Calculated properties

DFT-r2SCAN run on NiGe/4H-SiC(0001) stack finished: specific interfacial energy = 1.62 J/m^2
DFT-r2SCAN run on SrPt5Au7 [Imm2] finished: plasma energy = 4.23 eV, RMS Fermi velocity = 5.38 ×10⁵ m/s, product of resistivity and mean free path = 15.5 ×10⁻¹⁶ Ω m², smallest intraband plasma frequency = 3.91 eV, largest principal plasma frequency = 4.56 eV, electrical resistivity times electron mean free path (ρ·λ) for transport along the best axis = 12.9 ×10⁻¹⁶ Ω m²